According to r2SCAN, MgZnO2 [R3m, #160] has a volume of the unit cell (hexagonal axes) of 141.9 Å³ and a number of formula units Z of 3.
At the r2SCAN+D3(BJ) level, ZrTi3Se8 [P2/m, #10] shows a volume of the unit cell of 272.9 Å³ and a number of formula units Z of 1.